Computed values

cubic TaRhCoZn (F-43m, no. 216) by LDA => magnetic moment 0.00 μB per formula unit
LiVO2 (C2/m) by r²SCAN+U => magnetic moment 0.00 μB per formula unit
monoclinic Li<sub>3</sub>Hf<sub>9</sub>N<sub>11</sub> (P2/m, no. 10) by r2SCAN => total magnetic moment per formula unit 0.00 μB
Mg7CdO8 (R-3m) by HSE06 => magnetic moment 0.00 μB/formula unit
orthorhombic Ba<sub>2</sub>Al<sub>2</sub>Te<sub>5</sub> (Cmc2<sub>1</sub>, no. 36) by r2SCAN => net moment per formula unit 0.00 μB
MnAsS4 (C2/m) by LDA => magnetic moment 2.01 μB per formula unit
triclinic Ag<sub>5</sub>S<sub>3</sub> (P1, no. 1) by r²SCAN+rVV10 => total magnetic moment per formula unit 0.00 μ_B
Hf2Ta2O9 (P-1) by r2SCAN => total spin moment 0.00 μB/formula unit